Computed values

PET-OMAD-S (machine-learned potential) predicts that Ta5W4Cu (P4/mmm) has a unit cell volume (Z = 1) of 162.1 Å³.
SevenNet-l3i5 (machine-learned potential) gives A15 Nb3Ga (Pm-3n) a volume of the unit cell of 140.5 Å³ and a number of formula units Z of 2.